* R3̄m YOF (011̄2)/P6̄m2 WN (0001) interface: r²SCAN+rVV10 (remark: an idealized interface; this method failed its lab check) inverse areal capacitance of the interface with ions held fixed -1.1 m²/F, added EOT (electronic response only) -0.4 Å
* Zn₂AlO₂N (#36): a search for surface states (r²SCAN) (remark: may differ on a face or cut of like energy) computed combined extension of occupied and unoccupied surface states into the gap 0.35 eV, computed intrusion of filled surface bands into the bulk gap 0.35 eV